Task: estimate the the study of a defect in HSE06 (in r2SCAN+rVV10's lattice) result for Zr on As's site in As6O4Se5 (Pmn21).
Answer: HSE06 zirconium donor ionization energy 1.00 eV, defect acceptor ionization energy E_A − E_V calculated with HSE06 1.57 eV and ionisation energy of the defect's deepest level with respect to the nearer band edge (HSE06) 1.00 eV